Calculated properties

With AM05, we obtain for CuAu-type InGaP₂ a volume of the conventional unit cell of 90.86 Å³ and a number of formula units Z of 1.
Calculations on Ba₂Ni₂Rh [P-3m1, #164] with r²SCAN yield a volume of the conventional unit cell of 147.6 Å³ and a number of formula units Z of 1.